Calculated properties

TiTa2S6 [P-31m], (0001) surface | r²SCAN+rVV10 | surface energy σ: 0.20 J m-2
pyrite-type NiSe2 [Pa-3] | r2SCAN meta-GGA | maximum spin moment within an atomic sphere: 1.22 Bohr magnetons | energy difference E_non-AM − EAM between the most stable non-altermagnetic and altermagnetic orders: -1.9 meV per magnetic atom
orthorhombic CrVO₄, T = 300 K | r²SCAN+U | grain-interior phonon thermal conductivity parallel to a at 100 nm grain size: 15 W/m-K | lattice thermal conductivity κL of an individual 100 nm crystallite along the b axis: 14 W/m-K | lattice thermal conductivity along the c axis within a single 100 nm grain: 16 W/m-K
tetragonal K₄Li₂TiGe₄O₁₃ [P4nc, No. 104] | r2SCAN meta-GGA | VB1–VB2 splitting: 0.00 eV
orthorhombic Ca₃Au₉Sb₂ [Immm, No. 71] | r2SCAN meta-GGA | unscreened free-carrier plasma energy ħω_p: 3.93 eV | smallest principal value of unscreened ħω_p: 3.13 eV | ħω of the lowest plasmon: 11.42 eV | localized surface plasmon resonance quality factor −ε1/ε2 at 633 nm: 0.51 | fraction of incident sunlight absorbed by an opaque specimen: 34 % | fraction of daylight transmitted by a 10-nm-thick film: 28 %
CdS [P63mc], Ag on Cd's site, site 2b at 1/3 2/3 0.83 | HSE06 hybrid DFT (remark: further charges may be stable) | (0/-) acceptor level above the valence band: 0.62 eV | (0/-) acceptor level below the conduction band: 1.55 eV
triclinic BaCa₂AgF₈ [P1̄, No. 2] | r2SCAN meta-GGA | highest lattice vibrational frequency: 475 cm-1 | highest zone-center longitudinal optical phonon frequency: 475 cm-1 | average phonon frequency ⟨ω⟩: 221 cm-1 | ΘD from the first moment of the phonon DOS: 424 K | maximum phonon gap width Δω_max: 0 cm-1 | vibrational zero-point energy: 41.1 meV atom⁻¹
monoclinic CrO₂Cl₂ [P2₁, No. 4] | HSE06+D3 | calculated band gap Eg: 3.69 eV
triclinic AuSbS₂ [P1̄, No. 2] | HSE06 hybrid DFT | calculated band gap Eg: 1.76 eV
orthorhombic AuRhS₂ [Pmmm, No. 47] | r2SCAN meta-GGA | mass density: 7.82 g/cm^3 | ΔE vs. competing phases: 265 meV atom⁻¹ | cohesive energy Ec: 3.93 eV per atom | electronic density of states at the Fermi level N(EF): 0.25 per eV per atom
PdPt2B2 [Cc] | r2SCAN meta-GGA | unscreened free-carrier plasma energy ħω_p: 4.59 eV | ħω of the lowest plasmon: 20.58 eV | fraction of incident sunlight absorbed by an opaque specimen: 48 % | fraction of daylight transmitted by a 10-nm-thick film: 21 % | spectral width of the hyperbolic regime: 0.00 eV | average interband ε₂ between 800 and 2500 nm: 20
trigonal ScAgSe₂ [P3m1, No. 156], lattice fixed to that of ScAgS₂ | B3PW91 | calculated smallest direct gap: 2.663 eV
triclinic KOs₂O₆ [P1̄, No. 2] | HSE06 hybrid DFT | maximum magnitude of the atomic-sphere moment μ(Os): 0.78 Bohr magnetons
orthorhombic KU₂Se₆ [Immm, No. 71] | r²SCAN+rVV10 | zz component of the K electric-field-gradient tensor in its principal axis system: -0.63 ×10²¹ V/m² | EFG asymmetry parameter η at the K site: 0.96 | K NQCC (absolute value): 0.913 MHz | highest zero-field quadrupole resonance frequency of the K nuclei: 0.522 MHz
TiMn₂ Laves phase | r2SCAN meta-GGA | colour parameter L*: 79 | a*: 2 | color parameter b*: 2 | C* (CIELAB color): 3
tetragonal Ta₄Rh₄Ga₂BiSb [I4̄, No. 82] | r²SCAN+rVV10 | direction-averaged hole mass mh (harmonic mean): 0.805 m₀
2H-CuInO₂ [P6₃/mmc, No. 194], point defect Cr(Cu) | r²SCAN with HSE06 band edges | (+/0) donor level above the valence band: 1.20 eV | (+/0) donor level below the conduction band: 0.48 eV
Rh2FeIn [Fm-3m], double counting: fixed, bands: r2scan, kelvin: 600 | r²SCAN+DMFT at 600 K with a fixed double counting | relative DMFT spectral weight of the magnetic ions at the poorer gap edge (taken as 0 for no gap or a gap set by a wide band): 0.00 % | site-averaged persistent magnetic moment μ_Fe in DMFT: 3.05 Bohr magnetons
orthorhombic BiGa₂OF₇ [Imm2, No. 44] | r²SCAN+SOC | valence-band spin splitting: 8 meV | spin-splitting energy ΔE (CB): 280 meV
V2O5 [Cmcm] | r²SCAN+rVV10 | in-plane electron effective mass: 2.5 m₀ | DOS effective mass md* of the conduction band: 4.8 m₀ | effective conduction band density of states (300 K): 2.6e+20 cm⁻³ | energy offset of the second conduction band from the first: 0.00 eV | effective mass of a hole (m*h): 5.2 m₀ | mh* (∥ layers): 3.7 m₀
orthorhombic MnCo₂ [Cmcm, No. 63] | r2SCAN meta-GGA | calculated band gap Eg: 0.00 eV
monoclinic HgMoO₄ [P2/c, No. 13] | HSE06 hybrid DFT | calculated smallest direct gap: 3.299 eV | median photon energy of the optical transitions: 7.039 eV
Lu2CCl2 [R-3m], sheet, 1 layer | rev-vdW-DF2 | cleavage energy: 0.23 J m-2
cubic HfZrMoRh [F4̄3m, No. 216] | r2SCAN meta-GGA | volume: 17.6 Å³ per atom